DFT results

With r²SCAN, we obtain for TaIrSi (P21/m) a ratio of absorption cross-section to particle volume for a small sphere suspended in water at wavelengths of 400 to 700 nm of 9.8 μm²/μm³ and a ratio of absorption cross-section to particle volume for a small sphere suspended in water at wavelengths of 700 to 1350 nm of 3.1 μm²/μm³.
With PBEsol, we obtain for hexagonal MgCN₂ (P6₃/mmc) (pressure: 4.5 GPa) a cell volume per atom of 10.4 Å³/atom.
Calculations on a native Si interstitial in monoclinic Ge₂SiS₄ (P2₁/c) with r²SCAN+rVV10 with HSE06 band edges (remark: further charges may be stable) yield a charge-state transition level (2+/0) referenced to the VBM of 1.49 eV, a charge-state transition level (2+/0) under the CBM of 1.55 eV, a charge-state transition level (0/2−) referenced to the VBM of 1.81 eV and a charge-state transition level (0/2−) under the CBM of 1.23 eV.
With r²SCAN, we obtain for a self-trapped hole in AuGeAs (C2) (remark: no self-trapped carrier was found) a stabilisation energy of the self-trapped state of 0.00 eV.